DFT results

With DFT-r2SCAN, we obtain for MoAgAsO6 (space group P3) a cell volume of 111.2 Å³ and a number of formula units Z of 1. Calculations on Ag2TiHf (space group Cmm2) with DFT (LDA) yield a cell volume (8 atoms) of 135.6 Å³. With DFT (LDA), we obtain for orthorhombic indium(II) sulfide a cell volume of 179.5 Å³ and a number of formula units Z of 4. Calculations on WYN3 (space group P21/m) with SCAN+rVV10 yield a cell volume (10 atoms) of 154.2 Å³. Calculations on Mn3Mo9C4 (space group P63/mmc) with DFT-r2SCAN yield a cell volume of 421.1 Å³ and a number of formula units Z of 2. Calculations on Bi2Ni (space group Fm-3m) with r2SCAN+rVV10 yield a cell volume (12 atoms) of 285.2 Å³. With r2SCAN+rVV10, we obtain for LiInGeSe4 (space group I-4) a cell volume of 374.5 Å³ and a number of formula units Z of 2. Calculations on AlGa2As3 (space group C222) with DFT-r2SCAN yield a cell volume of 547.2 Å³ and a number of formula units Z of 4.